Crystal & Symmetry & Theory & Result \\
\hline
C6F15P & R-3 & rVV10 & conventional cell volume (hexagonal axes, Z = 6) 1634 Å³ \\
HgSiSb2 & R3m & PBE & cell volume V (hexagonal axes) 385.3 Å³; number of formula units Z 3 \\